Simulation summary

Q: What does r2SCAN+rVV10 give for DyPSeS₃ in P-1?
A: The effective hole mass 16° away from the [1−1−1] direction is 0.75 m0, the effective hole mass 18° away from the [110] direction is 2.0 m0 and the effective hole mass 19° away from the [101] direction is 3.5 m0.

Task: estimate the r2SCAN+U result for LaCeAl2O6 in P4/mmm.
Answer: valence-band hole effective mass within the ab plane 24 m0

Q: What does DFT (r2SCAN) give for Tl₂NaSbO₆ in R3?
A: The valence-band hole effective mass within the ab plane is 4.7 m0 and the hole effective mass along c is 9.1 m0.

Q: What does DFT (r2SCAN) give for Ti₂CrNa₂Se₆ in P-1?
A: The effective hole mass at 15 degrees from the direction perpendicular to the a–c plane is 0.61 m0, the m_h* (7° from a) is 2.4 m0 and the m_h* (7° from c*) is 14 m0.

Q: What does r2SCAN+rVV10 give for Ac₂SeS₂ in P-3m1?
A: The valence-band hole effective mass within the ab plane is 0.95 m0 and the hole effective mass along c is 0.46 m0.

Task: estimate the r2SCAN+rVV10 result for SnCu₂I₄ in C2/m.
Answer: effective hole mass 23° away from the [101] direction 0.74 m0, m*_h,b 1.3 m0 and effective hole mass 12° away from the [10−1] direction 1.7 m0

Q: What does r2SCAN+U give for SrNiTiP₃O₁₂ in R3?
A: The valence-band hole effective mass within the ab plane is 3.6 m0 and the hole effective mass along c is 2.2 m0.

Q: What does DFT (r2SCAN) give for Ba3Al10GeO20 in C2/m?
A: The effective hole mass 19° away from the [101] direction is 2.6 m0, the m*_h,b is 4.3 m0 and the hole mass 20° off the c-axis is 9.3 m0.

Q: What does r2SCAN+U give for Fe₂MgPbO₆ in R3?
A: The valence-band hole effective mass within the ab plane is 2.1 m0 and the hole effective mass along c is 3.1 m0.

Task: estimate the DFT (r2SCAN) result for MoO₈P₂ in P2₁/c.
Answer: hole effective mass along the a axis 4.8 m0

Q: What does r2SCAN+rVV10 give for Au₂TlRbSe₂ in Amm2?
A: The m*_h,b is 0.41 m0, the hole effective mass along the a axis is 1.8 m0 and the hole effective mass along c is 6.4 m0.

Q: What does r2SCAN+U give for ZrGeMoO₆ in P4₂nm?
A: The valence-band hole effective mass within the ab plane is 8.4 m0 and the hole effective mass along c is 20 m0.

Q: What does DFT (r2SCAN) give for scheelite-type rubidium periodate?
A: The valence-band hole effective mass within the ab plane is 15 m0 and the hole effective mass along c is 25 m0.

Task: estimate the r2SCAN+rVV10 result for BiCa₂Ba₂SbSe in I4mm.
Answer: valence-band hole effective mass within the ab plane 0.98 m0 and hole effective mass along c 0.29 m0

Q: What does r2SCAN+rVV10 give for Tl₂KRbI₄ in P2/m?
A: The m_h* (6° from c*) is 1.5 m0, the m*_h,b is 2.8 m0 and the m_h* (6° from a) is 3.1 m0.

Task: estimate the r2SCAN+U result for Ni₅Na₄O₁₀ in P-1.
Answer: hole effective mass along the a axis 2.9 m0 and hole effective mass m_h* at 16° from [010] 40 m0

Q: What does r2SCAN+rVV10 give for AlIn₄CuSe₈ in P-42m?
A: The valence-band hole effective mass within the ab plane is 1.2 m0 and the hole effective mass along c is 16 m0.

Task: estimate the r2SCAN+rVV10 result for C₁₀H₁₃O₁₁Pr in P-1.
Answer: effective hole mass 3° away from the [10−1] direction 5.6 m0

Q: What does DFT (r2SCAN) give for IrY₂LiO₆ in P2₁/c?
A: The effective hole mass 16° away from the [10−1] direction is 3.5 m0 and the effective hole mass 19° away from the [101] direction is 13 m0.

Task: estimate the r2SCAN+rVV10 result for RbUTaS6 in P312.
Answer: valence-band hole effective mass within the ab plane 1.3 m0 and hole effective mass along c 1.7 m0

Q: What does r2SCAN+rVV10 give for C24H23BrO3 in P1?
A: The m*_h,b is 4.8 m0 and the hole effective mass at 9 degrees from the direction perpendicular to the bc plane is 8.0 m0.

Q: What does DFT (r2SCAN) give for LiMg2NpO6 in R3?
A: The valence-band hole effective mass within the ab plane is 2.8 m0 and the hole effective mass along c is 2.4 m0.

Q: What does r2SCAN+rVV10 give for Al2Si2O5(OH)4 in Cc?
A: The hole effective mass along the a axis is 3.8 m0 and the m*_h,b is 4.2 m0.

Q: What does r2SCAN+rVV10 give for MgRbAsI₆ in P312?
A: The valence-band hole effective mass within the ab plane is 6.6 m0 and the hole effective mass along c is 27 m0.